First-principles data

formula, symmetry, theory, remark, formation energy referenced to the Cm phases of Hg₃Zn₃Se₄Te₂ and Hg₃Zn₃S₄Te₂ [meV/atom]
Hg3Zn3Se3STe2, Cm, LDA, doubtful: it includes the strain energy of another functional's geometry, -3.599